HSE06 + spin-orbit coupling gives hole carriers in Ruddlesden-Popper Zr3Ba4S10 (I4/mmm) a S (300 K, doping 1e+18 cm⁻³) of 633 μV K⁻¹, a S (300 K, doping 1e+19 cm⁻³) of 437 μV K⁻¹, a S (300 K, doping 1e+20 cm⁻³) of 255 μV K⁻¹ and a S (300 K, doping 1e+21 cm⁻³) of 97 μV K⁻¹.
r2SCAN + spin-orbit coupling gives hole carriers in NbLiCs2S4 (P-1) a S (300 K, doping 1e+18 cm⁻³) of 671 μV K⁻¹, a S (300 K, doping 1e+19 cm⁻³) of 473 μV K⁻¹, a S (300 K, doping 1e+20 cm⁻³) of 279 μV K⁻¹ and a S (300 K, doping 1e+21 cm⁻³) of 116 μV K⁻¹.
r2SCAN + spin-orbit coupling gives negative charge carriers (e⁻) in Zr3Sr4O10 (I4/mmm) a S (300 K, doping 1e+18 cm⁻³) of -478 μV K⁻¹, a S (300 K, doping 1e+19 cm⁻³) of -282 μV K⁻¹, a S (300 K, doping 1e+20 cm⁻³) of -111 μV K⁻¹ and a S (300 K, doping 1e+21 cm⁻³) of -32 μV K⁻¹.
HSE06 + spin-orbit coupling predicts that holes in SrCa3Sn2 (Pmc21) has a S (300 K, doping 1e+18 cm⁻³) of 426 μV K⁻¹, a S (300 K, doping 1e+19 cm⁻³) of 235 μV K⁻¹, a S (300 K, doping 1e+20 cm⁻³) of 81 μV K⁻¹ and a S (300 K, doping 1e+21 cm⁻³) of 14 μV K⁻¹.
r2SCAN + spin-orbit coupling gives hole carriers in Ba2B10O17 (P-1) (remark: The holes are so heavy that they may hop rather than move in bands, which the calculation assumes) a S (300 K, doping 1e+18 cm⁻³) of 685 μV K⁻¹, a S (300 K, doping 1e+19 cm⁻³) of 487 μV K⁻¹, a S (300 K, doping 1e+20 cm⁻³) of 290 μV K⁻¹ and a S (300 K, doping 1e+21 cm⁻³) of 107 μV K⁻¹.
HSE06 + spin-orbit coupling predicts that hole carriers in PbS (Cmcm) has a S (300 K, doping 1e+18 cm⁻³) of 421 μV K⁻¹, a S (300 K, doping 1e+19 cm⁻³) of 236 μV K⁻¹, a S (300 K, doping 1e+20 cm⁻³) of 110 μV K⁻¹ and a S (300 K, doping 1e+21 cm⁻³) of 33 μV K⁻¹.
HSE06 + spin-orbit coupling gives holes in BiScS3 (P21/m) a S (300 K, doping 1e+18 cm⁻³) of 508 μV K⁻¹, a S (300 K, doping 1e+19 cm⁻³) of 313 μV K⁻¹, a S (300 K, doping 1e+20 cm⁻³) of 137 μV K⁻¹ and a S (300 K, doping 1e+21 cm⁻³) of 21 μV K⁻¹.
HSE06 + spin-orbit coupling gives hole carriers in NbBiO4 (I4_1/a) a S (300 K, doping 1e+18 cm⁻³) of 663 μV K⁻¹, a S (300 K, doping 1e+19 cm⁻³) of 465 μV K⁻¹, a S (300 K, doping 1e+20 cm⁻³) of 269 μV K⁻¹ and a S (300 K, doping 1e+21 cm⁻³) of 91 μV K⁻¹.
r2SCAN + spin-orbit coupling predicts that holes in Ga2S3 (I41md) has a S (300 K, doping 1e+18 cm⁻³) of 600 μV K⁻¹, a S (300 K, doping 1e+19 cm⁻³) of 403 μV K⁻¹, a S (300 K, doping 1e+20 cm⁻³) of 218 μV K⁻¹ and a S (300 K, doping 1e+21 cm⁻³) of 76 μV K⁻¹.
r2SCAN + spin-orbit coupling gives hole carriers in HfK2F6 (C2/c) (remark: The holes are so heavy that they may hop rather than move in bands, which the calculation assumes) a S (300 K, doping 1e+18 cm⁻³) of 797 μV K⁻¹, a S (300 K, doping 1e+19 cm⁻³) of 599 μV K⁻¹, a S (300 K, doping 1e+20 cm⁻³) of 400 μV K⁻¹ and a S (300 K, doping 1e+21 cm⁻³) of 200 μV K⁻¹.
r2SCAN + spin-orbit coupling gives hole carriers in Au2P3 (C2/m) (remark: The undoped crystal's own electrons and holes change the coefficient by 10 μV/K or more up to 10²⁰ per cm³ at 300 K, up to 10²⁰ at 600 K and up to 10²⁰ at 900 K, and the second set's often at heavier doping and lower temperature too. Those values hang on the overlap, and on giving electrons and holes the same relaxation time. r2SCAN can close a real gap. HSE06 gives these bands no gap) a S (300 K, doping 1e+18 cm⁻³) of 8 μV K⁻¹, a S (300 K, doping 1e+19 cm⁻³) of 11 μV K⁻¹, a S (300 K, doping 1e+20 cm⁻³) of 31 μV K⁻¹ and a S (300 K, doping 1e+21 cm⁻³) of 25 μV K⁻¹.
HSE06 + spin-orbit coupling predicts that hole carriers in Cs3OCl (Pnma) (remark: The holes are so heavy that they may hop rather than move in bands, which the calculation assumes) has a S (300 K, doping 1e+18 cm⁻³) of 773 μV K⁻¹, a S (300 K, doping 1e+19 cm⁻³) of 574 μV K⁻¹, a S (300 K, doping 1e+20 cm⁻³) of 375 μV K⁻¹ and a S (300 K, doping 1e+21 cm⁻³) of 173 μV K⁻¹.